K6Li3Al3Sb2As4 [C2/c] by r²SCAN+rVV10 → net magnetic moment per formula unit 0.00 μB
CoMn3Mo2N6 [R3m] by r2SCAN → net magnetic moment per formula unit 0.00 μB
Cs2TeSeS [Cm] by r2SCAN → net magnetic moment per formula unit 0.00 μB
GdBiTe3 [R3m] by r2SCAN → net magnetic moment per formula unit 0.00 μB
cubic PbTiO3 [Pm-3m] by r2SCAN → net magnetic moment per formula unit 0.00 μB
TlV5S8 [Cm] by r2SCAN → net magnetic moment per formula unit 2.00 μB
KSn [C2/c] by r2SCAN → net magnetic moment per formula unit 0.00 μB
SnB3O6 [P21/c] by r2SCAN → net magnetic moment per formula unit 0.00 μB